{"formula": "BiB₂O₄F", "sg": "P3₂", "case": "interstitial H atom, at the defect's most favorable μ limit", "xc": "r²SCAN with HSE06 band edges", "remark": "further charges may be stable", "midgap formation energy [eV]": 1.09}
{"formula": "LiNbO3-type ZnTiO3", "sg": "R3c", "case": "N on O's site, in the growth that favours it most", "xc": "r²SCAN with HSE06 band edges", "midgap formation energy [eV]": 2.05}
{"formula": "MgCd₂S₃", "sg": "Imm2", "case": "vacant Mg site, at the defect's most favorable μ limit", "xc": "r²SCAN with HSE06 band edges", "remark": "further charges may be stable", "midgap formation energy [eV]": 2.18}
{"formula": "MgBeSi₂P₄", "sg": "I4̄", "case": "vacant P site, at the defect's most favorable μ limit", "xc": "r²SCAN with HSE06 band edges", "remark": "further charges may be stable", "midgap formation energy [eV]": 2.10}
{"formula": "CuZn3InS5", "sg": "P1", "case": "N on S's site, site 1a at 0.37 0.41 0.8, in the growth that favours it most", "xc": "r²SCAN with HSE06 band edges", "remark": "further charges may be stable", "midgap formation energy [eV]": 1.94}
{"formula": "Mg2Mo3O8", "sg": "P63mc", "case": "Cl on O's site, site 2a at 0 0 0.08, in the growth that favours it most", "xc": "r²SCAN with HSE06 band edges", "remark": "further charges may be stable", "midgap formation energy [eV]": 0.36}
{"formula": "CdI2-type hafnium diselenide", "case": "native Se interstitial, at the defect's most favorable μ limit", "xc": "r²SCAN+rVV10 with HSE06 band edges", "midgap formation energy [eV]": 1.84}
{"formula": "Ag₃Sn₂Si₃P₆", "sg": "I4̄3m", "case": "Se at the P position, at the defect's most favorable μ limit", "xc": "r²SCAN with HSE06 band edges", "midgap formation energy [eV]": 1.24}
{"formula": "AgSnO(PO4)", "sg": "C2/c", "case": "O vacancy, site 8f at 0.18 0.42 0.9, in equilibrium with the phases into which the crystal would decompose", "xc": "r²SCAN with HSE06 band edges", "remark": "further charges may be stable", "midgap formation energy [eV]": 3.32}
{"formula": "SrAl₂Sb₂O₇", "sg": "R32", "case": "vacant O site, 18f (-0.0, 0.61, 0.07), growth conditions giving the lowest defect formation energy", "xc": "r²SCAN with HSE06 band edges", "remark": "further charges may be stable", "midgap formation energy [eV]": 2.54}
{"formula": "SrGaAlS₄", "sg": "P4/nbm", "case": "Si at the Al position, at the defect's most favorable μ limit", "xc": "r²SCAN with HSE06 band edges", "remark": "further charges may be stable", "midgap formation energy [eV]": -0.32}
{"formula": "Sr₅Ti₂N₆", "sg": "C2/c", "case": "S at the N position, 8f (0.21, 0.1, 0.43), growth conditions giving the lowest defect formation energy", "xc": "r²SCAN with HSE06 band edges", "remark": "further charges may be stable", "midgap formation energy [eV]": 1.46}
{"formula": "phenacite-type germanium nitride", "case": "S at the N position, Wyckoff site 6h, x = 0.33, y = 0.3, z = 0.25, in equilibrium with the competing phases the compound would decompose into", "xc": "r²SCAN with HSE06 band edges", "remark": "further charges may be stable", "midgap formation energy [eV]": 2.10}
{"formula": "silver permanganate (AgMnO₄)", "sg": "P2₁/c", "case": "interstitial H atom, at the chemical potentials of the host's decomposition phases", "xc": "r²SCAN with HSE06 band edges", "remark": "further charges may be stable", "midgap formation energy [eV]": 0.66}
{"formula": "BaSrCu₂Se₂F₂", "sg": "P4mm", "case": "vacant Se site, 1a site at x = 0, y = 0, z = 0.5, growth conditions giving the lowest defect formation energy", "xc": "r²SCAN with HSE06 band edges", "midgap formation energy [eV]": 2.35}
{"formula": "Sc₄In₂O₉", "sg": "P3̄c1", "case": "Cl at the O position, 6f site at (0.31, 0, 0.25), at the chemical potential limit giving the lowest defect formation energy", "xc": "r²SCAN with HSE06 band edges", "midgap formation energy [eV]": 1.64}
{"formula": "SrTiN₂", "sg": "P4/nmm", "case": "interstitial H atom, at the defect's most favorable μ limit", "xc": "r²SCAN with HSE06 band edges", "midgap formation energy [eV]": 0.38}
{"formula": "scheelite-type lutetium orthovanadate", "case": "Mg at the Lu position, at the defect's most favorable μ limit", "xc": "r²SCAN with HSE06 band edges", "midgap formation energy [eV]": 1.14}
{"formula": "luzonite Ga₀.₇₅Al₀.₂₅As", "sg": "P4̄3m", "case": "vacant As site, at the defect's most favorable μ limit", "xc": "r²SCAN with HSE06 band edges", "midgap formation energy [eV]": 3.01}
{"formula": "ordered Mg₀.₂₅Cd₀.₇₅Te", "sg": "I4̄2m", "case": "Cd antisite on the Te site, at the defect's most favorable μ limit", "xc": "r²SCAN+rVV10 with HSE06 band edges", "remark": "further charges may be stable", "midgap formation energy [eV]": 2.27}
{"formula": "Ti₂Ni₂GaSb", "sg": "I4̄2d", "case": "Se at the Sb position, at the defect's most favorable μ limit", "xc": "r²SCAN with HSE06 band edges", "remark": "further charges may be stable", "midgap formation energy [eV]": 0.70}
{"formula": "ZrRhSb", "sg": "F-43m", "case": "O on Sb's site, in the growth that favours it most", "xc": "r²SCAN with HSE06 band edges", "remark": "further charges may be stable", "midgap formation energy [eV]": 5.37}
{"formula": "barium metatantalate (BaTa₂O₆)", "sg": "P3̄1m", "case": "C at the O position, at the defect's most favorable μ limit", "xc": "r²SCAN with HSE06 band edges", "remark": "further charges may be stable", "midgap formation energy [eV]": 4.72}
{"formula": "NaLi₃SiO₄", "sg": "I4₁/a", "case": "Li antisite on the Na site, at the defect's most favorable μ limit", "xc": "r²SCAN with HSE06 band edges", "midgap formation energy [eV]": 0.30}
{"formula": "Cd₂Si₂AsP₃", "sg": "C2", "case": "Ce at the Cd position, at the defect's most favorable μ limit", "xc": "r²SCAN with HSE06 band edges", "midgap formation energy [eV]": 1.91}
{"formula": "CdIn₂GeAs₄", "sg": "I4̄2m", "case": "Sn at the In position, at the defect's most favorable μ limit", "xc": "r²SCAN+rVV10 with HSE06 band edges", "midgap formation energy [eV]": -0.06}
{"formula": "Ba₂Cu₂Cd₂S₅", "sg": "C2/m", "case": "vacant Cu site, at the defect's most favorable μ limit", "xc": "r²SCAN with HSE06 band edges", "remark": "further charges may be stable", "midgap formation energy [eV]": 0.04}
{"formula": "Cu₂HgGeTe₂Se₂", "sg": "C2", "case": "Se antisite on the Te site, at the defect's most favorable μ limit", "xc": "r²SCAN+rVV10 with HSE06 band edges", "midgap formation energy [eV]": 0.09}
{"formula": "Be₂Ge₂AsP₃", "sg": "C2", "case": "O at the P position, 2b lattice site, (x, y, z) = (0, 0.78, 0.5), growth limit where this defect forms most easily", "xc": "r²SCAN with HSE06 band edges", "midgap formation energy [eV]": 3.66}
{"formula": "ordered Ga₀.₂₅Al₀.₇₅N", "sg": "Pm", "case": "Si at the Ga position, at the defect's most favorable μ limit", "xc": "r²SCAN with HSE06 band edges", "midgap formation energy [eV]": -0.28}
{"formula": "lanthanum sulfide (La₂S₃)", "sg": "Pnma", "case": "native La interstitial, at the defect's most favorable μ limit", "xc": "r²SCAN+rVV10 with HSE06 band edges", "remark": "further charges may be stable", "midgap formation energy [eV]": 0.99}
{"formula": "rhombohedral LaGaO3", "sg": "R-3c", "case": "interstitial O, in the growth that favours it most", "xc": "r²SCAN with HSE06 band edges", "remark": "further charges may be stable", "midgap formation energy [eV]": 3.03}